We ran PET-OMAD-S (machine-learned potential) on HfRh₅ (Cmmm) (-1.5% biaxial strain in the (100) plane) and found that its E(ε) − E(0) is 7.771 meV/atom and its half-trace of the in-plane stress tensor (compression negative) is -5.906 GPa. When Ca₂Rh₂Sb (C2/c) is calculated with r²SCAN, the elastic modulus c44 is 29.1 GPa, the elastic modulus c55 is 38.9 GPa, the elastic modulus c66 is 42.1 GPa, the elastic modulus c15 is -15.5 GPa, the elastic modulus c25 is 3.9 GPa and the elastic modulus c35 is -14.0 GPa. When V₂Cr₃ (I4/mmm) (+1% biaxial strain in the (110) plane) is calculated with PBEsol, the lowest zone-center optical phonon frequency (negative if imaginary) is 131.7 1/cm. We ran r2SCAN+rVV10 with HSE06 band edges on cubic K₂SnCl₆(110)/cubic LiZnP(110) and found that its valence-band offset (K₂SnCl₆ minus LiZnP) is -3.54 eV and its conduction-band offset (K₂SnCl₆ minus LiZnP) is -1.70 eV. We ran r²SCAN on Ba2Ga2Sn3 (C2/m) and found that its Ba 5d partial density of states at the Fermi level per eV per Ba atom is 0.27, its Ga 4s partial density of states at the Fermi level per eV per Ga atom is 0.041, its Ga 4p partial density of states at the Fermi level per eV per Ga atom is 0.17, its Sn 5s partial density of states at the Fermi level per eV per Sn atom is 0.053 and its Sn 5p partial density of states at the Fermi level per eV per Sn atom is 0.37. We ran r2SCAN shifted to the HSE06 gap with spin–orbit coupling on BiAsN (C2/m) (remark: The value of refractive_index_at_long_wavelengths lies beyond what a crystal can have, so it's doubtful; The value of electronic_permittivity lies beyond what a crystal can have, so it's doubtful) and found that its refractive index n_a at 589 nm is 0.81, its refractive index at 589 nm for light polarized along b is 0.84 and its refractive index at 589 nm normal to the ab plane is 2.86. We ran HSE06 on SrMgZrPt₂ (I4̄m2) and found that its single-crystal elastic constant C33 is 141.7 GPa, its single-crystal elastic constant C44 is 18.77 GPa, its Poisson's ratio (Voigt–Reuss–Hill average) is 0.359, its polycrystalline P-wave velocity is 3.768 km s⁻¹, its S-wave velocity of the polycrystalline material is 1.768 km s⁻¹ and its Debye temperature from elastic constants is 209.1 K. We ran PBEsol on PrBiSe₃ (Cmcm) and found that its volume is 27 Å³ per atom. When C19H12INO (P21) is calculated with r2SCAN+rVV10, the average Bader charge of C is 0.01 e, the average Bader charge of H is 0.08 e, the average Bader charge of O is -0.61 e, the average Bader charge of N is -0.67 e and the average Bader charge of I is 0.11 e. When Fe (I4̄3m) (double counting: fixed, bands: r2scan, kelvin: 600) is calculated with r2SCAN+DMFT at 600 K with a fixed double counting, the smaller of the magnetic-ion shares of the valence and conduction band edge states in DMFT, taken as 0 when no gap exists or a wide band sets it is 0.00 % and the average long-lived magnetic moment of the Fe atoms from DMFT is 1.29 μ_B. We ran r2SCAN+U on Mg₂FeAlMo₂O₈ (Pmma) and found that its magnetization M is 0.0 μ_B/atom. We ran r2SCAN with hybrid band edges on a-Nb₀.₆Zr₀.₄O₁.₆₇N₀.₄₂ on 4H-SiC (remark: a learned potential made the glass; this method failed a lab check: barrier for electrons) and found that its conduction-band offset (Nb₀.₆Zr₀.₄O₁.₆₇N₀.₄₂ minus 4H-SiC) is -0.638 eV.